C16H13Cl5CoN4 [P-1, no. 2]
functional: r2SCAN+rVV10
opposite-spin valence band edge below the VBM: 0.93 eV
onset of opposite-spin states above the bottom of the conduction band: 0.01 eV

Sr4Th3PuN8 [R-3m, no. 166]
functional: r2SCAN meta-GGA
opposite-spin valence band edge below the VBM: 0.50 eV
onset of opposite-spin states above the bottom of the conduction band: 0.06 eV

Cs2NaPuBr5 [Cmc21, no. 36]
functional: r2SCAN+U
opposite-spin valence band edge below the VBM: 3.88 eV
onset of opposite-spin states above the bottom of the conduction band: 0.40 eV

FeNF2 [C2/m, no. 12]
functional: r2SCAN+U+rVV10
opposite-spin valence band edge below the VBM: 1.56 eV
onset of opposite-spin states above the bottom of the conduction band: 0.07 eV

LiPuO2(PO4) [P-1, no. 2]
functional: r2SCAN+U
opposite-spin valence band edge below the VBM: 0.05 eV
onset of opposite-spin states above the bottom of the conduction band: 0.33 eV

Eu(OH)At [Pnma]
functional: r2SCAN meta-GGA
opposite-spin valence band edge below the VBM: 2.85 eV
onset of opposite-spin states above the bottom of the conduction band: 0.36 eV

C9H13ClCuN2O3 [P21]
functional: r2SCAN+rVV10
opposite-spin valence band edge below the VBM: 0.26 eV
onset of opposite-spin states above the bottom of the conduction band: 1.29 eV

Sr2NiCmO6 [Fm-3m]
functional: r2SCAN+U
opposite-spin valence band edge below the VBM: 0.53 eV
onset of opposite-spin states above the bottom of the conduction band: 2.41 eV

NaMgNpCl6 [P-31c, no. 163]
functional: r2SCAN+U
opposite-spin valence band edge below the VBM: 1.93 eV
onset of opposite-spin states above the bottom of the conduction band: 0.84 eV

GdYb3V4O16 [C222, no. 21]
functional: r2SCAN meta-GGA
opposite-spin valence band edge below the VBM: 0.21 eV
onset of opposite-spin states above the bottom of the conduction band: 2.25 eV

BaMgNiF6 [P-31c, no. 163]
functional: r2SCAN+U
opposite-spin valence band edge below the VBM: 0.12 eV
onset of opposite-spin states above the bottom of the conduction band: 0.49 eV

RaCmCl5 [C2/c]
functional: r2SCAN+rVV10
opposite-spin valence band edge below the VBM: 0.21 eV
onset of opposite-spin states above the bottom of the conduction band: 0.84 eV

CrV5O12 [C2, no. 5]
functional: r2SCAN+U
opposite-spin valence band edge below the VBM: 1.99 eV
onset of opposite-spin states above the bottom of the conduction band: 0.70 eV

Cs2LiAmI6 [Fm-3m]
functional: r2SCAN+rVV10
opposite-spin valence band edge below the VBM: 0.35 eV
onset of opposite-spin states above the bottom of the conduction band: 2.88 eV

Na3VF6 [P21/c, no. 14]
functional: r2SCAN+U
opposite-spin valence band edge below the VBM: 3.57 eV
onset of opposite-spin states above the bottom of the conduction band: 1.23 eV

Ba3Fe2IrO9 [P63mc, no. 186]
functional: r2SCAN+U
opposite-spin valence band edge below the VBM: 0.23 eV
onset of opposite-spin states above the bottom of the conduction band: 2.08 eV

CsCaTiBr6 [C2, no. 5]
functional: r2SCAN+U+rVV10
opposite-spin valence band edge below the VBM: 1.18 eV
onset of opposite-spin states above the bottom of the conduction band: 0.68 eV

C8H16Cl2CuHg2N8 [P-1, no. 2]
functional: r2SCAN+rVV10
opposite-spin valence band edge below the VBM: 1.05 eV
onset of opposite-spin states above the bottom of the conduction band: 1.11 eV

C14H12CuN2O10 [P-1, no. 2]
functional: r2SCAN+rVV10
opposite-spin valence band edge below the VBM: 0.14 eV
onset of opposite-spin states above the bottom of the conduction band: 0.28 eV

Ag2Cu(NO3)4 [P-1, no. 2]
functional: r2SCAN meta-GGA
opposite-spin valence band edge below the VBM: 0.19 eV
onset of opposite-spin states above the bottom of the conduction band: 1.54 eV

Nd4Os6O19 [I23, no. 197]
functional: r2SCAN meta-GGA
opposite-spin valence band edge below the VBM: 0.13 eV
onset of opposite-spin states above the bottom of the conduction band: 0.22 eV

LiZn2Mn3O8 [C2/m, no. 12]
functional: r2SCAN+U
opposite-spin valence band edge below the VBM: 1.20 eV
onset of opposite-spin states above the bottom of the conduction band: 0.86 eV

Ag2CuF4 [Cmmm, no. 65]
functional: r2SCAN+U
opposite-spin valence band edge below the VBM: 0.02 eV
onset of opposite-spin states above the bottom of the conduction band: 0.05 eV

Li2EuSiS4 [I-42m]
functional: r2SCAN meta-GGA
opposite-spin valence band edge below the VBM: 2.17 eV
onset of opposite-spin states above the bottom of the conduction band: 0.19 eV

NiCo(TeO3)2 [C2, no. 5]
functional: r2SCAN+U
opposite-spin valence band edge below the VBM: 0.43 eV
onset of opposite-spin states above the bottom of the conduction band: 0.24 eV

Sr2Cu3O4I2 [I4/mmm, no. 139]
functional: r2SCAN+U
opposite-spin valence band edge below the VBM: 0.48 eV
onset of opposite-spin states above the bottom of the conduction band: 0.02 eV

Ag2PdF8 [P21/c, no. 14]
functional: r2SCAN meta-GGA
opposite-spin valence band edge below the VBM: 0.09 eV
onset of opposite-spin states above the bottom of the conduction band: 1.09 eV

ZnCrP2O7 [P-1, no. 2]
functional: r2SCAN+U
opposite-spin valence band edge below the VBM: 2.34 eV
onset of opposite-spin states above the bottom of the conduction band: 0.57 eV

Cu5FeO8 [F-43m, no. 216]
functional: r2SCAN+U
opposite-spin valence band edge below the VBM: 0.40 eV
onset of opposite-spin states above the bottom of the conduction band: 1.91 eV

Sc12Os3Br16 [P-1, no. 2]
functional: r2SCAN+rVV10
opposite-spin valence band edge below the VBM: 0.05 eV
onset of opposite-spin states above the bottom of the conduction band: 0.78 eV

GdFe(CN)6·4H2O [Cmcm]
functional: r2SCAN+rVV10
opposite-spin valence band edge below the VBM: 0.57 eV
onset of opposite-spin states above the bottom of the conduction band: 3.36 eV

GdAsO3 [P21/c, no. 14]
functional: r2SCAN meta-GGA
opposite-spin valence band edge below the VBM: 0.05 eV
onset of opposite-spin states above the bottom of the conduction band: 0.21 eV